B2 ScCu was studied in vdW-DF3-opt2, where its unit cell volume (2 atoms) equals 33.62 Å³ and its volume per atom equals 16.81 Å³.
Within vdW-DF3-opt2, fcc Ar (Fm-3m) is found to have a unit cell volume of 142.3 Å³ and a number of atoms in the cell of 4.
ordered Ni3Ga0.5Al0.5 (P4/mmm) was studied in DFT-r2SCAN, where its conventional cell volume (8 atoms) equals 88.16 Å³ and its volume per atom equals 11.02 Å³.
Within rev-vdW-DF2, MoPI (P63mc) is found to have a cell volume V (6 atoms) of 124.4 Å³.
rocksalt InN (Fm-3m) was studied in DFT (LDA), where its cell volume (8 atoms) equals 99.19 Å³ and its volume per atom equals 12.40 Å³.
Within DFT-PBE, SiP2O7 (P21/c) is found to have a volume of the conventional unit cell (Z = 2) of 194.8 Å³.
MnV4O12 (P1) was studied in r2SCAN+U, where its volume of the conventional unit cell equals 184.6 Å³ and its number of atoms in the cell equals 17.
LiCuPdO4 (Imma) was studied in DFT-r2SCAN, where its cell volume V equals 291.8 Å³ and its number of formula units Z equals 4.
Within MACE-MPA-0 (machine-learned potential), AlInGa2O6 (R3) is found to have a unit cell volume (hexagonal axes) of 310.6 Å³ and a number of formula units Z of 3.
Within r2SCAN+U, CsCr2F6 (Pnma) is found to have a unit cell volume (36 atoms) of 554.0 Å³ and a volume per atom of 15.39 Å³.
V3Mn4Ge (R-3m) was studied in DFT-PBEsol, where its unit cell volume (hexagonal axes) equals 275.6 Å³, its number of atoms in the cell equals 24 and its volume per atom equals 11.48 Å³.
Within DFT-PBEsol, TiZrGe2As2 (P4mm) is found to have a volume of the unit cell (6 atoms) of 103.7 Å³ and a volume per atom of 17.29 Å³.
PbClF (Fddd) was studied in DFT-HSE06, where its unit cell volume equals 1211 Å³ and its number of formula units Z equals 16.
SrAs2Se3S (P1) was studied in MACE-MPA-0 (machine-learned potential), where its unit cell volume (7 atoms) equals 208.3 Å³.
Within DFT-r2SCAN, MgHfPtZn (P4/nmm) is found to have a volume of the unit cell of 137.2 Å³ and a number of atoms in the cell of 8.
Within rVV10, Ti4MoWSe2Te10 (Cm) is found to have a cell volume V of 964.2 Å³ and a number of atoms in the cell of 36.
Within optB88-vdW, Sr2Ca2Mg2P2BiSb (Cm) is found to have a unit cell volume of 589.2 Å³ and a number of formula units Z of 2.
Within DFT-r2SCAN, FeB2 (Pnma) is found to have a volume of the unit cell (Z = 4) of 84.96 Å³.
GaAlNP (P3m1) was studied in DFT (LDA), where its conventional cell volume equals 60.81 Å³ and its number of atoms in the cell equals 4.
Pd4Au3Sn (I4/mmm) was studied in DFT-r2SCAN, where its cell volume equals 263.7 Å³ and its number of atoms in the cell equals 16.
LiZr3 (P63/mmc) was studied in DFT-HSE06, where its unit cell volume equals 170.1 Å³ and its number of formula units Z equals 2.
Within DFT-PBEsol, YGa2Cu3O6 (C2/m) (remark: doubtful: it relaxed to a cell whose proportions differ from the given one's by over 8%) is found to have a volume of the conventional unit cell (Z = 2) of 292.7 Å³.
Within DFT-r2SCAN, GaAlB2Sb4 (Amm2) is found to have a unit cell volume (16 atoms) of 373.9 Å³ and a volume per atom of 23.37 Å³.
Within BLYP, Ag2CuAl (P4mm) is found to have a unit cell volume (Z = 1) of 66.92 Å³.